Calculated properties

When Gd2H2I3Cl (P3m1) is calculated with r2SCAN+rVV10, the unit-cell volume (Z = 1) is 201.8 Å³ and the volume per atom is 25.22 Å³.
When LuVO3 (Cc) is calculated with r2SCAN, the unit-cell volume (20 atoms) is 228.6 Å³ and the volume per atom is 11.43 Å³.
When scheelite-type SmVO4 is calculated with r2SCAN, the unit-cell volume (Z = 4) is 298.8 Å³.
We ran LDA on YScSb2 (R-3m) and found that its unit-cell volume (hexagonal axes, Z = 3) is 308.3 Å³.
We ran r2SCAN on InAl31N32 (P-43m) and found that its unit-cell volume (Z = 1) is 676.5 Å³.
When Mg5CrAs4 (R3m) is calculated with r2SCAN+rVV10, the unit-cell volume (hexagonal axes) is 3663 Å³, the number of formula units Z is 18 and the volume per atom is 20.35 Å³.
When CsMnBr3 (P63/mmc) is calculated with WC (remark: not the ground state), the unit-cell volume (10 atoms) is 312.6 Å³ and the volume per atom is 31.26 Å³.
When Rh2CuAl3 (Cmmm) is calculated with r2SCAN-L, the unit-cell volume is 159.6 Å³ and the number of atoms in the cell is 12.
When ZnGa2SnAs2P2 (C2) is calculated with r2SCAN+rVV10, the unit-cell volume is 358.4 Å³ and the number of formula units Z is 2.
When BaSn (Cmcm) is calculated with PBE, the unit-cell volume is 326.2 Å³, the number of atoms in the cell is 8 and the volume per atom is 40.78 Å³.
When NbMoN (P4/nmm) is calculated with r2SCAN, the unit-cell volume is 74.61 Å³, the number of formula units Z is 2 and the volume per atom is 12.44 Å³.
When BaCu2SnSe3S (P1) is calculated with r2SCAN+rVV10, the unit-cell volume (Z = 1) is 205.5 Å³.